TaTl3Te4 in I-43m, no. 217 by DFT (r2SCAN) => cell volume V (16 atoms) 594.0 Å³